Calculations on the lithium cerium chloride LiCe₂Cl₆ (space group P2₁/c) with r2SCAN+U yield a magnetisation of 0.16 T and a spin polarisation at Fermi level of 100 %.

Calculations on the calcium cobalt iron oxide Ca₂CoFeO₆ (space group P1̄) with r2SCAN+U yield a magnetisation of 0.77 T and a spin polarisation at Fermi level of 100 %.